Simulation summary

Calculations on LaPd2AsP (P4/nmm) with r2SCAN yield an avg. Im ε_inter for λ from 800 to 2500 nm of 34.
Calculations on Ta28AgTe4Se4 (P-42m) with r2SCAN+rVV10 yield a bulk modulus B of 99 GPa.
Calculations on Y4Cu2S (C2/m) with r2SCAN yield a minimum Cu–Cu interatomic distance of 2.62 Å and a dNN(Y–S) of 2.70 Å.
Calculations on Fe at the Sn position (Fe_Sn) in SrSn3S4 (Pm) (site 1a at 0.21 0 0.51) with r2SCAN+rVV10 with HSE06 band edges yield a number of singly occupied orbitals in the 0 charge state of 4 and a number of singly occupied orbitals in the -1 charge state of 3.
Calculations on lanthanum chromium borate (R32) (at 600 K) with r2SCAN+U yield a cubic anharmonicity of the forces at classical thermal amplitudes as a percentage of the harmonic term of 18, a percentage contribution of four-phonon processes to the scattering of heat-carrying phonons of 24 and a coherence contribution to lattice thermal conductivity in percent of 18.
With HSE06, we obtain for Sr2AgSb (Amm2) a theoretical fundamental gap including spin–orbit effects of 0.00 eV.
Calculations on ZrAu3 (Pmmn) with HSE06, intrinsic part, bands filled at 300 K yield a spin Hall conductivity (HSE06) of 322 ħ/e S/cm and a collinear spin Hall conductivity from HSE06 with spins parallel to the spin current of 104 ħ/e S/cm.
Calculations on RbSrSiO3(OH) (P21) with r2SCAN yield a hole effective mass at 2 degrees from the crystallographic c direction of 1.6 m_0 and a hole effective mass mh* at 2° from the (100) normal of 3.0 m_0.